DFT results

1. Dy6Mn23 (Fm-3m): DFT (r2SCAN) energy of formation -0.11 eV per atom
2. Y5Mg4Pd (P4/mmm): DFT (r2SCAN) energy of formation -0.26 eV per atom
3. AuZn8 (I4/mmm): DFT (r2SCAN) energy of formation -0.03 eV per atom
4. ZnB12O14(OH)10 (P21/c): SCAN energy of formation -2.09 eV per atom
5. Nb3O7F (Cmmm): DFT (r2SCAN) energy of formation -2.89 eV per atom
6. ordered YNiCuZn0.5Cd0.5 (Pm), 1 + 1 superlattice: DFT (r2SCAN) energy of formation -0.25 eV per atom
7. Mg6ZnFeO8 (P4/mmm): r2SCAN+U energy of formation -2.66 eV per atom
8. PbGe4S2Te3 (Cm): DFT (r2SCAN) (remark: doubtful: it includes the strain energy of another functional's geometry) energy of formation -0.14 eV per atom
9. Ba2LaFe3O8 (P4/mmm): r2SCAN+U energy of formation -2.54 eV per atom
10. AuGeBi (C2): r2SCAN+rVV10 energy of formation 0.08 eV per atom
11. LaAuTe (P4/nmm): PET-OMat-S (machine-learned potential) energy of formation -1.17 eV per atom
12. Sc4RhPd3 (P4/mmm): DFT (r2SCAN) energy of formation -0.95 eV per atom